Simulation summary

the (210) B2 FeCo surface (Pm-3m, #221) was studied in DFT (r2SCAN), where its E_surf equals 2.9 J/m².